r²SCAN with HSE06 band edges run on triclinic ordered AgCd0.5Zn1.5GaS4 (P1, no. 1), In(Cd) finished: number of singly occupied orbitals in the +1 charge state = 0.00, number of singly occupied orbitals in the 0 charge state = 1, number of singly occupied orbitals in the -1 charge state = 0.00
r2SCAN run on monoclinic La2TiVS6 (P21/c, no. 14) finished: average volume per atom = 21.1 Å^3/atom